formula & symmetry & case & theory & remark & result \\
\hline
wurtzite-stannite Cu$_{2}$MgSiSe$_{4}$ & - & chromium substituting for magnesium (Cr$_{\mathrm{Mg}}$) & HSE06 & - & 300 K emission peak width (FWHM) for capture of a VBM hole by the -1 charge state 0.23 eV \\
In$_{2}$TeSe$_{2}$ & I4$_{1}$md & tellurium interstitial (Te$_{\mathrm{i}}$) & r2SCAN+rVV10 with HSE06 band edges & further charges may be stable & PL FWHM (300 K, electron capture, initial charge +2) 0.50 eV \\
Al4SbAs3 & P-43m & O on Sb's site & r2SCAN+rVV10 with HSE06 band edges & - & 300 K emission peak width (FWHM) for capture of a VBM hole by the 0 charge state 0.38 eV \\
strontium zinc oxide (SrZnO$_{2}$) & Pnma & nitrogen substituting for oxygen (N$_{\mathrm{O}}$), Wyckoff site 4c, atomic coordinates 0.26, 0.25, 0.46 & HSE06 & - & 300 K emission peak width (FWHM) for capture of a VBM hole by the -1 charge state 0.57 eV \\
strontium indium sulfide (SrIn$_{2}$S$_{4}$) & Fddd & nickel substituting for indium (Ni$_{\mathrm{In}}$), 32h site at (0.09, 0, 0.95) & r2SCAN+rVV10 with HSE06 band edges & further charges may be stable & PL FWHM (300 K, electron capture, initial charge 0) 0.38 eV \\
Rb$_{2}$Cu$_{2}$TiS$_{4}$ & P4$_{2}$/mcm & magnesium substituting for copper (Mg$_{\mathrm{Cu}}$) & r2SCAN with HSE06 band edges & further charges may be stable & 300 K emission peak width (FWHM) for capture of a VBM hole by the 0 charge state 0.33 eV \\
Cu2CdSiTeSe3 & Cm & P on Si's site & r2SCAN with HSE06 band edges & - & 300 K emission peak width (FWHM) for capture of a VBM hole by the 0 charge state 0.24 eV \\
ZnAl$_{10}$O$_{16}$ & R3m & indium substituting for zinc (In$_{\mathrm{Zn}}$) & r2SCAN with HSE06 band edges & - & 300 K emission peak width (FWHM) for capture of a VBM hole by the 0 charge state 0.76 eV \\
Ca$_{3}$Si$_{8}$P$_{14}$ & P2$_{1}$/c & calcium-site vacancy (V$_{\mathrm{Ca}}$), 4e (0.33, 0.15, 0.83) & r2SCAN with HSE06 band edges & further charges may be stable & PL FWHM (300 K, electron capture, initial charge -1) 0.20 eV \\
ZnBeSe$_{2}$ & I$\bar{4}$2d & antisite selenium on the zinc sublattice (Se$_{\mathrm{Zn}}$) & r2SCAN with HSE06 band edges & - & 300 K emission peak width (FWHM) for capture of a VBM hole by the -1 charge state 0.51 eV \\
AgCu$_{2}$NbSe$_{4}$ & P$\bar{4}$2m & vanadium substituting for niobium & r2SCAN+rVV10 with HSE06 band edges & - & 300 K emission peak width (FWHM) for capture of a VBM hole by the -1 charge state 0.17 eV \\
2H-tungsten disulfide & P6$_{3}$/mmc & ruthenium interstitial (Ru$_{\mathrm{i}}$) & r2SCAN+rVV10 with HSE06 band edges & - & 300 K emission peak width (FWHM) for capture of a VBM hole by the -1 charge state 0.20 eV \\